Simulation summary

AM05 run on Hf2Zr2O (P4/mmm) finished: unit cell volume = 89.41 Å³, number of atoms in the cell = 5
PET-OMAD-S (machine-learned potential) run on Hg5S3Se2 (Cm) finished: volume of the conventional unit cell = 533.3 Å³, number of formula units Z = 2
r2SCAN+rVV10 run on hafnium disulphide (HfS2) (P63/mmc) finished: cell volume (6 atoms) = 133.1 Å³
r2SCAN meta-GGA run on hexagonal cadmium(II) selenide finished: volume of the unit cell (4 atoms) = 115.7 Å³
MACE-MPA-0 (machine-learned potential) run on silver(I) nitrate (AgNO3) (R-3c) finished: unit cell volume (hexagonal axes) = 431.0 Å³, number of atoms in the cell = 30
LAK run on vanadium(III) oxide chloride (VOCl) (Pmmn) finished: conventional cell volume = 101.4 Å³, number of atoms in the cell = 6
r2SCAN+U+rVV10 run on Cl12Mn7 (R-3m) finished: unit cell volume (hexagonal axes, Z = 3) = 1293 Å³
PET-MAD-S 1.6 (machine-learned potential) run on Sn4C9Si3 (P3m1) finished: cell volume = 204.6 Å³, number of formula units Z = 1
r2SCAN meta-GGA run on Cu2Ge2Zn (R-3m) finished: volume of the unit cell (hexagonal axes, Z = 24) = 1973 Å³
DFT (PBEsol) run on HgCd3Te4 (P-4m2) finished: cell volume (8 atoms) = 273.8 Å³
SCAN run on AuGaS2 (I-42d) finished: volume of the unit cell (Z = 4) = 338.3 Å³
vdW-DF-C09 run on AlB2-type YB2 (P6/mmm) finished: volume of the unit cell = 35.71 Å³, number of formula units Z = 1, volume per atom = 11.90 Å³